[r2SCAN+U] LiMnP2O7 in C2: volume of the unit cell = 233.6 Å³, number of atoms in the cell = 22
[optB88-vdW] ZrSiTe in P4/nmm, No. 129: volume of the unit cell (Z = 2) = 135.7 Å³
[GGA-PBE] cubic perovskite CsGeBr3: volume of the unit cell = 175.4 Å³, number of formula units Z = 1, volume per atom = 35.09 Å³
[GGA-PBEsol] NaAgN2O4 in Fdd2, No. 43: volume of the unit cell = 894.0 Å³, number of atoms in the cell = 64, volume per atom = 13.97 Å³
[BEEF-vdW] NaHTe in P4/nmm (remark: doubtful: it relaxed to a cell whose proportions differ from the given one's by over 8%): volume of the unit cell (Z = 2) = 182.8 Å³, volume per atom = 30.46 Å³
[PET-OMat-S (machine-learned potential)] Sn3Si3CGe5 in P3m1, No. 156: volume of the unit cell (Z = 1) = 281.9 Å³
[HSE] ZnAlSbSe in Pmm2, No. 25: volume of the unit cell = 314.8 Å³, number of formula units Z = 3
[GGA-PBEsol] Ni8AgSn3 in P-6m2: volume of the unit cell = 159.0 Å³, number of formula units Z = 1
[PET-MAD-S 1.6 (machine-learned potential)] GaBPSb in P3m1: volume of the unit cell = 76.65 Å³, number of formula units Z = 1
[SevenNet-l3i5 (machine-learned potential)] CuAu6In2 in C2/m: volume of the unit cell = 331.0 Å³, number of formula units Z = 2
[r2SCAN+rVV10] Ca4SiSBr2 in Imma, No. 74: volume of the unit cell (Z = 4) = 868.8 Å³